Calculated properties

At the Vashishta (force field) level, quartz (silicon dioxide) in P3$_2$21, no. 154 shows a conventional cell volume of 113.2 Å³ and a number of atoms in the cell of 9.
According to GGA-PBE, vacancy-ordered double perovskite Rb2SnBr6 in Fm-3m has a conventional cell volume (Z = 4) of 1331 Å³.
According to PET-OMat-S (machine-learned potential), TaZrSi$_4$ in F222, no. 22 has a unit cell volume of 374.7 Å³, a number of atoms in the cell of 24 and a volume per atom of 15.61 Å³.
At the GGA-PBEsol level, Ni$_2$PtTaSi$_4$ in Pm, no. 6 shows a unit-cell volume of 111.4 Å³ and a number of atoms in the cell of 8.
At the HSE03 level, Pd2AuAl in P4/mmm shows a unit cell volume of 60.79 Å³ and a number of atoms in the cell of 4.
At the DFT-LDA level, ordered GeS$_{0.4}$Te$_{0.6}$ in Cm, no. 8 shows a unit cell volume of 463.7 Å³ and a number of atoms in the cell of 20.
At the GGA-PBEsol level, CuY$_3$Mg$_3$Si$_2$ in P$\bar{6}$2m, no. 189 shows a unit cell volume of 185.8 Å³ and a number of atoms in the cell of 9.
According to MEAM (force field), L11 PtCu in R-3m has a conventional cell volume (hexagonal axes) of 82.91 Å³ and a number of formula units Z of 3.
At the r2SCAN meta-GGA level, Ag$_2$RhLa$_2$ in C2/m, no. 12 shows a unit cell volume (20 atoms) of 496.2 Å³.
According to PET-OMat-S (machine-learned potential), NbFePb$_2$O$_6$ in Fm$\bar{3}$m, no. 225 (remark: not the ground state) has a unit cell volume of 508.6 Å³ and a number of atoms in the cell of 40.
According to GGA-PBEsol, α-caesium chloride has a volume of the unit cell of 67.33 Å³, a number of formula units Z of 1 and a volume per atom of 33.67 Å³.
According to PET-OMat-S (machine-learned potential), copper chromate in Cmcm, no. 63 has a volume of the conventional unit cell of 292.5 Å³ and a number of atoms in the cell of 24.
At the r2SCAN+rVV10 level, TaHfLaO$_6$ in P2$_1$/c, no. 14 shows a cell volume of 478.1 Å³ and a number of formula units Z of 4.
At the r2SCAN meta-GGA level, MgCaS$_2$O$_8$ in R$\bar{3}$, no. 148 shows a unit cell volume (hexagonal axes) of 399.9 Å³ and a number of formula units Z of 3.
At the GGA-PBEsol level, Ba$_4$SbSe$_2$Br in I4/mmm, no. 139 shows a unit cell volume of 598.9 Å³ and a number of atoms in the cell of 16.
According to r2SCAN+rVV10, PbAgOBr in P4/nmm, no. 129 has a unit cell volume of 211.4 Å³ and a number of formula units Z of 2.
At the r2SCAN meta-GGA level, CuTlSe in P4/nmm, no. 129 shows a cell volume V (6 atoms) of 139.3 Å³.
According to PBE+D3(BJ), ZnSnO$_2$ in P4mm, no. 99 has a conventional cell volume (4 atoms) of 67.11 Å³ and a volume per atom of 16.78 Å³.
At the PET-OMAD-S (machine-learned potential) level, Pt$_3$Ge$_2$Si$_2$ in C2/m, no. 12 shows a volume of the unit cell of 229.2 Å³, a number of atoms in the cell of 14 and a volume per atom of 16.37 Å³.
According to r2SCAN+U, PuULi$_2$F$_8$ in I$\bar{4}$, no. 82 has a unit-cell volume of 322.3 Å³ and a number of formula units Z of 2.
At the GGA-PBEsol level, WSiC$_2$ in R3m, no. 160 shows a volume of the conventional unit cell (hexagonal axes) of 138.4 Å³ and a number of atoms in the cell of 12.
According to r2SCAN meta-GGA, cobalt tetraphosphide in P2$_1$/c, no. 14 has a cell volume V of 144.4 Å³ and a number of formula units Z of 2.
At the PET-OMat-S (machine-learned potential) level, In$_2$WB$_2$ in Imm2, no. 44 shows a unit cell volume of 161.7 Å³, a number of formula units Z of 2 and a volume per atom of 16.17 Å³.
At the r2SCAN+rVV10 level, C$_{15}$H$_{14}$N$_4$O in P$\bar{1}$, no. 2 shows a unit-cell volume of 615.4 Å³ and a number of atoms in the cell of 68.